Simulation summary

When AgAlZn₂ (#25) is calculated with DFT-r2SCAN, the absorption cross section per particle volume (C_abs/V) for a small sphere immersed in water, 400 to 700 nm is 6.5 μm²/μm³ and the absorption cross section per particle volume (C_abs/V) for a small sphere immersed in water, 700 to 1350 nm is 2.1 μm²/μm³.